Ba2SrMg2In2 (R-3m)
functional: r²SCAN
real part of the dielectric function at 633 nm: -5.8
imaginary part of the dielectric function at 633 nm: 18

distrontium stannate (Pbam)
functional: r²SCAN
frequency of the highest polar LO mode: 633 cm-1

amorphous B33W67
functional: r²SCAN
remark: a learned potential made the glass; this method failed its lab check
total thermal conductivity (300 K): 5.00 W m⁻¹ K⁻¹
charge-carrier thermal conductivity at 300 K: 4.47 W m⁻¹ K⁻¹
lattice component of the thermal conductivity at 300 K: 0.54 W m⁻¹ K⁻¹

Cs4HBr2F (P2/m)
functional: HSE
computed lowest direct bandgap: 4.36 eV
computed electronic band gap Eg with SOC included: 4.30 eV

Heusler ZrRu2Sn, (001)-plane biaxial strain: +1%, cell clamped out of plane
functional: MACE-MPA-0 (machine-learned potential)
energy difference ΔE with respect to the unstrained lattice: 4.530 meV/atom
average in-plane stress (tensile positive): 4.202 GPa

Y4PdCu3 (Pmm2)
functional: r²SCAN
Im ε_inter at ħω = 3 eV: 7.0
Im ε_inter at ħω = 5 eV: 5.6

CsMgAgS2 (Cmme), biaxial ε∥ = -1.5%, (010) plane
functional: TASK
computed direct band gap: 3.799 eV

TiTaCAs (P63mc)
functional: r²SCAN
real part of the dielectric function at 633 nm: 1.3
imaginary part of the dielectric function at 633 nm: 19

CuPdO2 (Pmna)
functional: HSE
computed bandgap energy: 2.92 eV

Hf2Au3 (P4/nmm), (100) surface, 7.0 Å film
functional: GGA-PBEsol
density of states within about 0.2 eV of the Fermi energy: 0.647 states/eV per atom

Sr3Ta2TiO9 (P-3m1)
functional: HSE
computed bandgap energy: 0.00 eV

BiZn2IrO8 (Cmmm)
functional: r²SCAN
electric field gradient (EFG) Vzz at bismuth nuclei: 51.5 ×10²¹ V/m²
Bi quadrupolar asymmetry parameter ηQ: 0.91
absolute value of eQV_zz/h at the bismuth nucleus: 526 MHz
maximum bismuth nuclear quadrupole resonance (NQR) frequency: 81.5 MHz
electric field gradient (EFG) Vzz at zinc nuclei: -2.79 ×10²¹ V/m²
Zn quadrupolar asymmetry parameter ηQ: 0.98

C28H14I2N4S12 (P-1)
functional: r2SCAN+rVV10
magnetic polarization J: 0.027 T

RbMnO2 (P-1), (100) surface, ending in Rb over Rb and Rb
functional: r2SCAN+U
specific surface energy: 0.51 J m⁻²

Ba3Ga2Ge3 (Cmcm)
functional: r²SCAN
electric field gradient (EFG) Vzz at gallium nuclei: 2.02 ×10²¹ V/m²
Ga quadrupolar asymmetry parameter ηQ: 0.64
absolute value of eQV_zz/h at the gallium nucleus: 8.34 MHz
maximum gallium nuclear quadrupole resonance (NQR) frequency: 4.45 MHz

tetragonal AlInAs2(112) [zincblende (110)] with a monoclinic Pb2O3(10-1) overlayer
functional: r2SCAN+rVV10 with HSE06 band edges
VBM of Pb2O3 relative to AlInAs2: -1.30 eV
CBM of Pb2O3 relative to AlInAs2: -0.714 eV

Y3Ni7Si2 (R-3m)
functional: r²SCAN
compression modulus: 140 GPa

In2Sn (I4/mmm)
functional: r²SCAN
In 5s partial density of states at the Fermi level per eV per In atom: 0.13
In 5p partial density of states at the Fermi level per eV per In atom: 0.29
Sn 5s partial density of states at the Fermi level per eV per Sn atom: 0.10
Sn 5p partial density of states at the Fermi level per eV per Sn atom: 0.45

ScInS3, 2D sheet
functional: HSE12
ionization potential (IP): 7.32 eV

Hf5Sn3 (P63/mcm)
functional: r²SCAN
modulus of rigidity: 54 GPa
modulus of elasticity in tension: 141 GPa

Ti2VIr3 (Pmmm)
functional: r²SCAN
local magnetic moment on Ti: -0.09 μ_B
local magnetic moment on V: 0.88 μ_B

strontium nitride fluoride (R-3m)
functional: r²SCAN
Fröhlich coupling constant α for electrons: 1.96
polaronic binding energy of a conduction electron: 95 meV
polaron effective mass m*p (electron): 0.55 mₑ
mean energy of the longitudinal polar phonons: 47 meV

2H-aluminium nitride, Mo at an interstitial site, growth conditions giving the lowest defect formation energy
functional: r2SCAN with HSE06 band edges
remark: further charges may be stable
formation energy E_f of the defect with charge +4 for a Fermi level at the top of the valence band: 0.91 eV
formation energy E_f of the defect with charge +3 for a Fermi level at the top of the valence band: 1.65 eV
formation energy E_f of the defect with charge +2 for a Fermi level at the top of the valence band: 3.89 eV
formation energy E_f of the defect with charge +1 for a Fermi level at the top of the valence band: 6.38 eV
formation energy E_f of the defect with charge 0 for a Fermi level at the top of the valence band: 10.12 eV

Zr3CuN (Cmcm)
functional: r²SCAN
remark: metallic, and in good metals electrons carry most of the heat
ratio of bulk to shear moduli (K/G): 2.04
longitudinal elastic wave velocity (vl): 5.99 km s⁻¹
transverse sound velocity: 3.26 km s⁻¹
average sound velocity: 3.64 km s⁻¹
TD: 425 K
minimum phonon thermal conductivity: 1.1 W m⁻¹ K⁻¹